r2SCAN+rVV10 predicts that the nickel zirconium telluride Ni5Zr3Te6 (P3, No. 143) has a magnetic moment of 0.00 μB per formula unit.

r²SCAN predicts that Pt7Cu2 (P-31m) has a total magnetic moment of 0.00 μB/formula unit.

r2SCAN+U gives CoRhF6 (P-1) a total magnetic moment of 0.00 μB per formula unit.

r2SCAN+rVV10 predicts that SnGeSe2 (Pmn21) has a net moment per formula unit of 0.00 μB.

MN12-SX predicts that HfIrCoAl (F-43m) (remark: other calculations of this phase find no net moment) has a total magnetic moment of 1.0 μB/formula unit.

GGA-PBE gives the potassium molybdenum oxide K2MoO4 (C2/m, No. 12) a net moment per formula unit of 0.00 μB.

r²SCAN gives Pt3Be intermetallic (Pm-3m, No. 221) a magnetic moment per formula unit of 0.00 μB.

GGA-PBEsol gives Ti2NiP2 (P21/m) a net moment of 0.00 μB/formula unit.